Calculated properties

monoclinic KCr(C2O4)2·2H2O (No. 12) was studied in r²SCAN+U, where its field gradient Vzz (K) equals 1.50 ×10²¹ V/m², its field gradient's asymmetry (K) equals 0.04, its quadrupole coupling size (K) equals 2.19 MHz, its highest NQR line (K) equals 1.10 MHz, its field gradient Vzz (Cr) equals -2.30 ×10²¹ V/m² and its field gradient's asymmetry (Cr) equals 0.25.

Within r2SCAN meta-GGA, orthorhombic La2Cu2Ga3 (No. 63) is found to have an electrons per atom (filled shells, Ga 4s) of 1.1, a band centre from the Fermi level (filled shells, Ga 4s) of -6.22 eV, an electrons per atom (filled shells, Ga 4p) of 2.3 and a band centre from the Fermi level (filled shells, Ga 4p) of -2.06 eV.

Within MACE-MPA-0 (machine-learned potential), cubic Gd3ScO (No. 221) (ε_biax = -2.4% in the (001) plane) (remark: not the ground state) is found to have a volume of 23.2 Å³ per atom.

Within r²SCAN+rVV10, 2H-MoS2 is found to have a vibrational free energy (50 K) of 55 meV/atom, a vibrational free energy (100 K) of 53 meV/atom, a vibrational free energy (200 K) of 44 meV/atom, a vibrational free energy (298 K) of 27 meV/atom, a vibrational free energy (600 K) of -65 meV/atom and a vibrational free energy (1000 K) of -244 meV/atom.

Within r²SCAN+D3(BJ), As3PS6 (Pm) is found to have a volume of 21.9 Å³ per atom.

Within r2SCAN meta-GGA, rhombohedral PrAlO3 is found to have a bulk modulus of 206 GPa.

trigonal KSrVF6 (No. 163) was studied in r²SCAN+U, where its electron density of states mass equals 17 m_e, its effective density of conduction states at 300 K equals 1.8e+21 per cm³, its distance to the next conduction band of its spin equals 0.00 eV, its distance to the conduction bottom of the other spin equals 1.22 eV, its hole density of states mass equals 29 m_e and its effective density of valence states at 300 K equals 4e+21 per cm³.

Within r²SCAN+U, trigonal MnAlIrO6 (No. 163) (300 K) is found to have a cubic forces at classical thermal displacements percent of harmonic of 13, a four phonon percent of heat carrying phonons scattering of 2 and a tunnelling percent of conductivity of 4.

Within r2SCAN meta-GGA, rhombohedral Cu2MgSe2 (No. 166) is found to have a rms displacement at 298 K (Cu, c) of 0.116 Å, a rms displacement at 298 K (Cu, perpendicular to c) of 0.166 Å, a rms displacement at 298 K (Mg, c) of 0.094 Å, a rms displacement at 298 K (Mg, perpendicular to c) of 0.125 Å, a rms displacement at 298 K (Se, c) of 0.089 Å and a rms displacement at 298 K (Se, perpendicular to c) of 0.099 Å.

tetragonal Ti2Pd5Cu (No. 139) was studied in r²SCAN+SOC, where its orbital moments (spins along c, Ti) equals -0.004 μB.

Within SevenNet-0+D3(BJ) (machine-learned potential), cubic LaSeCl (No. 216) is found to have a bulk modulus of 61 GPa.

trigonal RbHgAlF6 (No. 149) was studied in r²SCAN+rVV10, where its energy of formation equals -2.96 eV per atom.

tetragonal CaSc2Au3 (No. 123) was studied in r2SCAN meta-GGA, where its resistivity times mean free path, ρλ (along c) equals 21.95 10⁻¹⁶ Ω m².

orthorhombic Au3Sb (No. 63) was studied in r2SCAN meta-GGA, where its field gradient Vzz (Sb) equals 8.81 ×10²¹ V/m², its field gradient's asymmetry (Sb) equals 0.06, its quadrupole coupling size (Sb) equals 116 MHz and its highest NQR line (Sb) equals 34.7 MHz.

S-site F in antifluorite Na2S (No. 225) was studied in r²SCAN with HSE06 band edges, where its unpaired electrons (charge +1) equals 0.00 and its unpaired electrons (charge 0) equals 1.

Within rVV10, a two-dimensional (2D) nanosheet of trigonal Y2GeCl2 (No. 164) (2-layer-thick film) is found to have a cleavage energy of 0.28 J/m².

Within r2SCAN meta-GGA, bcc Nd is found to have a states at the Fermi level of 1.52 per eV per atom.

Within r2SCAN meta-GGA, tetragonal Ti4CrMn5 (No. 123) is found to have a wavelength (dip in reflectance) of 540 nm and a reflectance (dip in reflectance) of 44 %.

Within r2SCAN meta-GGA, Na6Nb8O15(PO4)5 (R32) is found to have a net moment of 0.02 μB per atom.

rhombohedral Mg2PtZn3(10-11) (No. 166) (outermost layer half a plane of Zn, subsurface Mg) was studied in r2SCAN meta-GGA, where its work function equals 3.62 eV.

tetragonal AuAsTe2 (No. 123) was studied in HSE06 hybrid DFT, where its computed band gap equals 0.00 eV.

Within r2SCAN meta-GGA, cubic perovskite CsCdF3 (No. 221) is found to have a strongest infrared line of 149 cm-1, a strongest infrared line's intensity of 510 km/mol, a total infrared intensity of 974 km/mol and a highest polar longitudinal frequency of 429 cm-1.

Within r2SCAN meta-GGA, rhombohedral ZrNb2Fe9 (No. 166) is found to have a net moment of 1.55 μB per atom.

triclinic PuVF6 (No. 2) was studied in r²SCAN+U shifted to the HSE06 gap, where its computed onset above band gap equals 0.05 eV, its onset of direct absorption at 10 per μm equals 3.37 eV, its direct absorption at 589 nm equals 0.00 per μm and its efficiency of an ideal solar cell 0.5 μm thick by direct absorption equals 5.8 %.